{"compound": "amorphous Si oxynitride with 49% N", "method": "r2SCAN+rVV10", "remark": "a learned potential made the glass", "density [g/cm³]": 2.68}
{"compound": "amorphous Ag0.21Sb0.07S0.72", "method": "r2SCAN+rVV10", "remark": "a learned potential made the glass", "density [g/cm³]": 3.94}
{"compound": "amorphous Hf69Si31 oxide", "method": "r2SCAN+rVV10", "remark": "a learned potential made the glass", "density [g/cm³]": 7.11}
{"compound": "L12 Pd3Ti", "method": "r2SCAN meta-GGA", "density [g/cm³]": 10.33, "energy above competing phases [meV/atom]": 9, "cohesive energy [eV/atom]": 4.90, "states at Fermi level [per eV per atom]": 0.30}
{"compound": "GaMn2Zn2BiTe4", "space_group": "Imm2, #44", "method": "r2SCAN+rVV10", "density [g/cm³]": 5.71, "energy above competing phases [meV/atom]": 59, "cohesive energy [eV/atom]": 2.98}
{"compound": "barium titanium phosphide (BaTiP2)", "space_group": "Cmcm, #63", "method": "r2SCAN meta-GGA", "density [g/cm³]": 4.19, "energy above competing phases [meV/atom]": 87, "cohesive energy [eV/atom]": 4.57, "states at Fermi level [per eV per atom]": 0.01}
{"compound": "intermetallic Rh4Cu", "space_group": "R-3m, #166", "method": "r2SCAN meta-GGA", "density [g/cm³]": 11.80, "energy above competing phases [meV/atom]": 26, "cohesive energy [eV/atom]": 5.11, "states at Fermi level [per eV per atom]": 1.04}
{"compound": "amorphous Al0.52Si0.48O1.74", "method": "r2SCAN+rVV10", "remark": "a learned potential made the glass", "density [g/cm³]": 2.641, "Young's modulus [GPa]": 93.564, "mean coordination of the cations": 4.183, "mean bond length [Å]": 1.717, "formation energy [eV/atom]": -3.045}